Within DFT (r2SCAN), the (210) facet of TaRu2 (space group Pnma) is found to have an electron work function of 4.6 eV. Within DFT (r2SCAN), BaPtTeO6 (space group P312) is found to have a formation energy from the elements of -1.6 eV/atom. Within r²SCAN+rVV10, the (110) facet of Ba3BiO (space group Pm-3m) (outermost layer a half layer of Ba, subsurface BaBiO) is found to have an electron work function of 2.6 eV. Within DFT (r2SCAN), Ti2Pt9Al (space group P4/mmm) is found to have a stiffness coefficient c11 of 364 GPa, a stiffness coefficient c12 of 201 GPa, a stiffness coefficient c13 of 200 GPa, a stiffness coefficient c33 of 359 GPa, a stiffness coefficient c44 of 131 GPa and a stiffness coefficient c66 of 136 GPa. Sr2Mg12Pt7 (space group P-6) was studied in DFT (r2SCAN), where its nearest-neighbour Mg–Pt distance equals 2.59 Å and its nearest-neighbour Sr–Pt distance equals 3.31 Å. Within r²SCAN+rVV10, ordered Sr0.75Ca0.25S (space group P4/mmm) (evaluated at temperature T = 300 K) is found to have a third-order force as a percentage of the second-order force for classical thermal displacements of 17, a four-phonon scattering as a percentage of all scattering of heat-carrying phonons of 8 and a percent of lattice heat conduction due to interband phonon tunneling of 1. Within DFT (r2SCAN), Y6Ru2In (space group Immm) is found to have a volume of 26 Å³/atom. Within DFT (r2SCAN), BaSrSe4Te2 (space group P21) (2 + 2 superlattice) is found to have a formation energy from the elements of -1.2 eV/atom. ordered FrI0.2Br0.8 (space group Immm) was studied in r²SCAN+rVV10, where its mh* (∥ b) equals 0.43 m_0. Within DFT (r2SCAN), TiMoTc2 (space group Fm-3m) is found to have a median-to-maximum ratio of the plasma frequencies along the three principal axes of 1, a flat-surface solar absorptance of 36 %, a light transmittance τv of a layer of thickness 200 nm under daylight illumination of 0.00 %, a plasmonic quality factor −ε1/ε2 at 555 nm of 0.00, a reflectance at 555 nm of 59 % and a reflectivity difference ΔR between polarisations at λ = 555 nm of 0 points. Within DFT (r2SCAN), Li5ScCl8 (space group Cmmm) is found to have a formation energy from the elements of -2.2 eV/atom. Within MACE-MPA-0 (machine-learned potential), Hf2BSe (space group R3m) is found to have a volume of 17 Å³/atom. Within DFT (r2SCAN), KBe4SbO7 (space group P6_3mc) is found to have a formation energy from the elements of -2.5 eV/atom. Within DFT (r2SCAN), La3Ni3Bi (space group P6_3/m) is found to have a real part of the dielectric constant at a wavelength of 633 nm of 3.4 and an imaginary part of the dielectric function at 633 nm of 20. Within r²SCAN + spin-orbit coupling, valence-band holes in BaTiTeO6 (space group P312) is found to have a maximum power factor per unit relaxation time (PF/τ) at 300 K of 14 ×10¹⁰ W/(m K² s), a maximum power factor per unit relaxation time (PF/τ) at 600 K of 19 ×10¹⁰ W/(m K² s) and a maximum power factor per unit relaxation time (PF/τ) at 900 K of 19 ×10¹⁰ W/(m K² s). Interstitial S (S_i) in monoclinic AgSbS2 (space group C2/c) (in the growth regime where the defect forms most readily) was studied in r²SCAN with HSE06 band edges, where its formation energy at the VBM for charge state +2 equals 0.05 eV, its formation energy at the VBM for charge state 0 equals 0.90 eV, its formation energy at the VBM for charge state -1 equals 2.68 eV and its formation energy at the VBM for charge state -2 equals 3.97 eV. Within r²SCAN+rVV10, Pnma LaCrO3(100) on Pnma LaGaO3(100) is found to have a W_sep of 3.42 J m⁻², a minimum atom–atom distance between film and substrate of 1.97 Å and a potential step due to the interface dipole of -0.284 eV. Within r²SCAN+rVV10, amorphous Ti64Hf14Nb13Si9 oxide (remark: a learned potential made the glass; this method failed its lab check; its conductivities tend to be low) is found to have a κAF at 300 K of 0.994 W/m·K and a 300 K thermal diffusivity of 0.396 mm²/s. Within DFT (r2SCAN), VMo2Cr (space group F-43m) is found to have an absorption cross section per particle volume (C_abs/V) for a small sphere immersed in water, 400 to 700 nm of 8.0 μm²/μm³ and an absorption cross section per particle volume (C_abs/V) for a small sphere immersed in water, 700 to 1350 nm of 3.6 μm²/μm³. Pd9PtBi2 (space group P4/mmm) was studied in DFT (r2SCAN), where its imaginary part of the interband dielectric function at 0.5 eV equals 117, its imaginary part of the interband dielectric function at 0.75 eV equals 73, its imaginary part of the interband dielectric function at 1 eV equals 63, its imaginary part of the interband dielectric function at 1.25 eV equals 50, its imaginary part of the interband dielectric function at 1.5 eV equals 35 and its imaginary part of the interband dielectric function at 2 eV equals 28. SrAgBiF6 (space group P4_2nm) was studied in DFT (r2SCAN), where its principal EFG component Vzz at the Bi site equals 11.6 ×10²¹ V/m², its (Vxx − Vyy)/Vzz at the Bi site equals 0.60, its absolute value of the nuclear quadrupole coupling constant of bismuth equals 118 MHz and its highest nuclear quadrupole resonance frequency of bismuth equals 19.1 MHz. Within DFT (r2SCAN), Y3AuS6 (space group P-1) (evaluated at temperature T = 600 K) is found to have a heat-carrier mean free path (median) of 24 nm, a median vg (heat carriers) of 2.3 km s⁻¹ and a median phonon scattering time for heat-carrying modes of 8.6 ps. Within r²SCAN+rVV10, C8H20Cu3N2O14P4 (space group P-1) is found to have a specific heat at constant volume at 298 K of 0.801 J g⁻¹ K⁻¹. K9SrMo5TcO24 (space group P1) was studied in hybrid DFT (HSE06), where its volume equals 20 Å³/atom.